We ran r2SCAN+U on V3FeO8 (space group #2) and found that its electron density of states mass is 12 m_e, its effective density of conduction states at 300 K is 1e+21 per cm³, its distance to the next conduction band of its spin is 0.01 eV, its hole mass is 4.8 m_e, its hole density of states mass is 5.8 m_e and its effective density of valence states at 300 K is 3.5e+20 per cm³.
When C19H18N2O (space group #9) is calculated with r2SCAN+rVV10, the electron density of states mass is 10 m_e, the effective density of conduction states at 300 K is 8.4e+20 per cm³, the distance to the next conduction band is 0.00 eV, the hole mass is 11 m_e, the hole density of states mass is 6.7 m_e and the effective density of valence states at 300 K is 4.3e+20 per cm³.
When NiY2F8 (space group #12) is calculated with r2SCAN+U, the electron density of states mass is 16 m_e, the effective density of conduction states at 300 K is 1.7e+21 per cm³, the distance to the next conduction band of its spin is 0.23 eV, the hole mass is 37 m_e, the hole density of states mass is 22 m_e and the effective density of valence states at 300 K is 2.5e+21 per cm³.
We ran r2SCAN+U on LiFeO2 (space group Pna21) and found that its electron density of states mass is 17 m_e, its effective density of conduction states at 300 K is 1.8e+21 per cm³, its distance to the next conduction band of its spin is 0.00 eV, its hole mass is 3.7 m_e, its hole density of states mass is 4.0 m_e and its effective density of valence states at 300 K is 2e+20 per cm³.
When InAuS2 (space group #13) is calculated with r2SCAN, the electron density of states mass is 0.38 m_e, the effective density of conduction states at 300 K is 6e+18 per cm³, the distance to the next conduction band is 0.06 eV, the hole mass is 0.58 m_e, the hole density of states mass is 0.79 m_e and the effective density of valence states at 300 K is 1.8e+19 per cm³.
We ran r2SCAN+U on LiMnSO4F (space group #2) and found that its electron density of states mass is 0.59 m_e, its effective density of conduction states at 300 K is 1.1e+19 per cm³, its distance to the next conduction band of its spin is 0.46 eV, its hole mass is 26 m_e, its hole density of states mass is 13 m_e and its effective density of valence states at 300 K is 1.1e+21 per cm³.
We ran r2SCAN+rVV10 on LiPbSb (space group P4/nmm) and found that its electron density of states mass is 1.3 m_e, its effective density of conduction states at 300 K is 3.6e+19 per cm³, its distance to the next conduction band is 0.00 eV, its hole mass is 0.15 m_e, its hole density of states mass is 1.0 m_e and its effective density of valence states at 300 K is 2.5e+19 per cm³.
When MnMg30BaO32 (space group #123) is calculated with r2SCAN+U, the electron density of states mass is 0.24 m_e, the effective density of conduction states at 300 K is 2.9e+18 per cm³, the distance to the next conduction band of its spin is 1.23 eV, the distance to the conduction bottom of the other spin is 0.06 eV, the hole mass is 34 m_e and the hole density of states mass is 10 m_e.
We ran r2SCAN on Cd4Be3Si3O12S (space group P-43n) and found that its electron density of states mass is 0.44 m_e, its effective density of conduction states at 300 K is 7.3e+18 per cm³, its distance to the next conduction band is 1.62 eV, its hole mass is 9.5 m_e, its hole density of states mass is 21 m_e and its effective density of valence states at 300 K is 2.4e+21 per cm³.
We ran r2SCAN+U on Ba2MnNbO6 (space group I4/mmm) and found that its electron density of states mass is 2.1 m_e, its effective density of conduction states at 300 K is 7.6e+19 per cm³, its distance to the next conduction band of its spin is 1.22 eV, its hole mass is 0.77 m_e, its hole density of states mass is 1.9 m_e and its effective density of valence states at 300 K is 6.3e+19 per cm³.
We ran r2SCAN on ThCu2Ba2S5 (space group #12) and found that its electron density of states mass is 0.67 m_e, its effective density of conduction states at 300 K is 1.4e+19 per cm³, its distance to the next conduction band is 0.80 eV, its hole mass is 1.4 m_e, its hole density of states mass is 1.7 m_e and its effective density of valence states at 300 K is 5.6e+19 per cm³.
When C14H14Cl2N2OZn (space group P-1) is calculated with r2SCAN+rVV10, the electron density of states mass is 7.4 m_e, the effective density of conduction states at 300 K is 5.1e+20 per cm³, the distance to the next conduction band is 0.04 eV, the hole mass is 2.7 m_e, the hole density of states mass is 3.7 m_e and the effective density of valence states at 300 K is 1.8e+20 per cm³.
We ran r2SCAN on Cs2C2O4 (space group P21/c) and found that its electron density of states mass is 4.3 m_e, its effective density of conduction states at 300 K is 2.3e+20 per cm³, its distance to the next conduction band is 0.00 eV, its hole mass is 18 m_e, its hole density of states mass is 20 m_e and its effective density of valence states at 300 K is 2.2e+21 per cm³.
We ran r2SCAN+rVV10 on C15H12Br2O (space group #9) and found that its electron density of states mass is 7.2 m_e, its effective density of conduction states at 300 K is 4.9e+20 per cm³, its distance to the next conduction band is 0.04 eV, its hole mass is 14 m_e, its hole density of states mass is 12 m_e and its effective density of valence states at 300 K is 1.1e+21 per cm³.
We ran r2SCAN+U+rVV10 on Ga2FeCl8 (space group #15) and found that its electron density of states mass is 13 m_e, its effective density of conduction states at 300 K is 1.2e+21 per cm³, its distance to the next conduction band of its spin is 0.17 eV, its hole density of states mass is 19 m_e, its effective density of valence states at 300 K is 2.2e+21 per cm³ and its distance to the next valence band of its spin is 0.52 eV.
We ran r2SCAN on CuAu-ordered InCuS2 (space group #115) and found that its electron density of states mass is 0.090 m_e, its effective density of conduction states at 300 K is 6.8e+17 per cm³, its distance to the next conduction band is 1.88 eV, its hole mass is 0.92 m_e, its hole density of states mass is 2.2 m_e and its effective density of valence states at 300 K is 8.2e+19 per cm³. Measurements on InCuS2 (roquesite, I-42d) find a hole mass of 1.3 m_e (Hall effect).
When Pr3TaO7 (space group Cmcm) is calculated with r2SCAN, the electron density of states mass is 8.0 m_e, the effective density of conduction states at 300 K is 5.6e+20 per cm³, the distance to the next conduction band is 0.21 eV, the hole mass is 1.9 m_e, the hole density of states mass is 2.5 m_e and the effective density of valence states at 300 K is 9.7e+19 per cm³.
When TiNa2RbF6 (space group #58) is calculated with r2SCAN+U, the electron density of states mass is 14 m_e, the effective density of conduction states at 300 K is 1.3e+21 per cm³, the distance to the next conduction band of its spin is 0.00 eV, the distance to the conduction bottom of the other spin is 0.45 eV, the hole density of states mass is 24 m_e and the effective density of valence states at 300 K is 3e+21 per cm³.
When NbGaCa2O6 (space group #12) is calculated with r2SCAN, the electron density of states mass is 1.5 m_e, the effective density of conduction states at 300 K is 4.6e+19 per cm³, the distance to the next conduction band is 0.08 eV, the hole mass is 1.9 m_e, the hole density of states mass is 3.2 m_e and the effective density of valence states at 300 K is 1.4e+20 per cm³.
We ran r2SCAN+U on YCe2K3O6 (space group #12) and found that its electron density of states mass is 1.5 m_e, its effective density of conduction states at 300 K is 4.7e+19 per cm³, its distance to the next conduction band of its spin is 0.51 eV, its hole density of states mass is 33 m_e, its effective density of valence states at 300 K is 4.8e+21 per cm³ and its distance to the next valence band of its spin is 2.97 eV.
We ran r2SCAN+rVV10 on SnInTmBr6 (space group #149) and found that its electron density of states mass is 2.0 m_e, its effective density of conduction states at 300 K is 7.1e+19 per cm³, its distance to the next conduction band is 0.09 eV, its hole mass is 1.3 m_e, its hole density of states mass is 1.6 m_e and its effective density of valence states at 300 K is 5.1e+19 per cm³.
We ran r2SCAN on Li2Ba2UO6 (space group R-3m) and found that its electron density of states mass is 45 m_e, its effective density of conduction states at 300 K is 7.6e+21 per cm³, its distance to the next conduction band is 0.78 eV, its hole mass is 5.7 m_e, its hole density of states mass is 15 m_e and its effective density of valence states at 300 K is 1.4e+21 per cm³.
We ran r2SCAN+U on Ni3TiSn2P6O24 (space group #146) and found that its electron density of states mass is 6.8 m_e, its effective density of conduction states at 300 K is 4.4e+20 per cm³, its distance to the next conduction band of its spin is 0.24 eV, its distance to the conduction bottom of the other spin is 0.00 eV, its hole mass is 12 m_e and its hole density of states mass is 6.5 m_e.
We ran r2SCAN on Sr2LaGaO5 (space group Fmmm) and found that its electron density of states mass is 2.5 m_e, its effective density of conduction states at 300 K is 9.7e+19 per cm³, its distance to the next conduction band is 0.66 eV, its hole mass is 1.1 m_e, its hole density of states mass is 2.2 m_e and its effective density of valence states at 300 K is 8.3e+19 per cm³.
When BaCd2CoF8 (space group P2/m) is calculated with r2SCAN+U, the electron density of states mass is 0.33 m_e, the effective density of conduction states at 300 K is 4.8e+18 per cm³, the distance to the next conduction band of its spin is 1.37 eV, the distance to the conduction bottom of the other spin is 0.09 eV, the hole mass is 19 m_e and the hole density of states mass is 11 m_e.
When KNaNdTaO5 (space group P4/nmm) is calculated with r2SCAN, the electron density of states mass is 0.95 m_e, the effective density of conduction states at 300 K is 2.3e+19 per cm³ and the distance to the next conduction band is 0.80 eV.
We ran r2SCAN+rVV10 on MnAs2Se4 (space group #12) and found that its electron density of states mass is 0.52 m_e, its effective density of conduction states at 300 K is 9.4e+18 per cm³, its distance to the next conduction band of its spin is 0.03 eV, its hole mass is 1.1 m_e, its hole density of states mass is 3.0 m_e and its effective density of valence states at 300 K is 1.3e+20 per cm³.
When Sc3RbO5 (space group #62) is calculated with r2SCAN, the electron density of states mass is 4.2 m_e, the effective density of conduction states at 300 K is 2.2e+20 per cm³, the distance to the next conduction band is 0.00 eV, the hole mass is 4.5 m_e, the hole density of states mass is 3.8 m_e and the effective density of valence states at 300 K is 1.9e+20 per cm³.
When VTl3Se4 (space group #217) is calculated with r2SCAN+rVV10, the electron density of states mass is 6.0 m_e, the effective density of conduction states at 300 K is 3.7e+20 per cm³, the distance to the next conduction band is 0.02 eV, the hole mass is 1.2 m_e, the hole density of states mass is 5.3 m_e and the effective density of valence states at 300 K is 3.1e+20 per cm³.
When TiCr7O12 (space group #1) is calculated with r2SCAN+U, the electron density of states mass is 3.3 m_e, the effective density of conduction states at 300 K is 1.5e+20 per cm³, the distance to the next conduction band of its spin is 0.10 eV, the distance to the conduction bottom of the other spin is 0.13 eV, the hole mass is 9.8 m_e and the hole density of states mass is 12 m_e.
We ran r2SCAN on KY(SeO4)2 (space group C2/m) and found that its electron density of states mass is 0.65 m_e, its effective density of conduction states at 300 K is 1.3e+19 per cm³, its distance to the next conduction band is 1.14 eV, its hole mass is 5.4 m_e, its hole density of states mass is 9.1 m_e and its effective density of valence states at 300 K is 6.8e+20 per cm³.
When Au3CuF9 (space group #20) is calculated with r2SCAN, the electron density of states mass is 1.9 m_e, the effective density of conduction states at 300 K is 6.8e+19 per cm³, the distance to the next conduction band of its spin is 0.00 eV, the distance to the conduction bottom of the other spin is 0.26 eV, the hole mass is 5.5 m_e and the hole density of states mass is 4.2 m_e.